When K2NaCrF6 in Fm-3m is calculated with PBE+U, the unit cell volume (40 atoms) is 600.4 Å³.

We ran DFT-r2SCAN on SrMnRuP2 in I-4m2 and found that its volume of the unit cell (Z = 2) is 183.2 Å³.

When RaLaGaTiO6 in R3 is calculated with r2SCANh, the volume of the unit cell (hexagonal axes) is 374.4 Å³ and the number of formula units Z is 3.

When Rb6Al3H4F11 in P-42m is calculated with DFT-r2SCAN, the unit cell volume (Z = 1) is 431.5 Å³ and the volume per atom is 17.98 Å³.

When ordered W0.5Mo0.5N in P3m1 is calculated with PET-MAD-S 1.6 (machine-learned potential), the volume of the unit cell is 142.1 Å³ and the number of atoms in the cell is 12.

When SrCaBiSbO6 in R3 is calculated with DFT-r2SCAN, the conventional cell volume (hexagonal axes) is 433.1 Å³ and the number of atoms in the cell is 30.

When TaSn2PtTe8 in P3m1 is calculated with r2SCAN+rVV10, the unit cell volume (12 atoms) is 354.2 Å³.

When byströmite (magnesium antimonate) is calculated with DFT-r2SCAN, the cell volume (18 atoms) is 201.4 Å³.

We ran DFT-HSE06 on ordered Ti0.2Zr0.8 in I4/m and found that its unit-cell volume is 221.1 Å³ and its number of atoms in the cell is 10.

We ran DFT-r2SCAN on rock-salt yttrium antimonide and found that its cell volume (Z = 4) is 239.5 Å³.

We ran rigid-ion Morse (force field) on ZnO in F-43m and found that its volume of the conventional unit cell (Z = 4) is 93.24 Å³.

When ZrRu3C in Pm-3m is calculated with DFT-PBE, the cell volume (Z = 1) is 68.42 Å³.

We ran HSE06+D3(BJ) on W2Se3Te in P-6m2 and found that its unit cell volume is 238.8 Å³ and its number of formula units Z is 2.

We ran BEEF-vdW on NiSi in C2/m and found that its volume of the conventional unit cell (16 atoms) is 196.2 Å³.

When Be3In2Si6O18 in P6/mcc is calculated with DFT-r2SCAN, the unit cell volume is 736.6 Å³ and the number of atoms in the cell is 58.

When GdPt2In5Sn2 in I4/mmm is calculated with DFT-r2SCAN, the unit cell volume (20 atoms) is 462.2 Å³ and the volume per atom is 23.11 Å³.